DFT results

Formula & Symmetry & System & Functional & Work function [eV] \\
\hline
InCa$_{4}$Ge$_{4}$ & C2/c & (001) surface, outermost layer In, subsurface Ca & DFT (r2SCAN) & 2.94 \\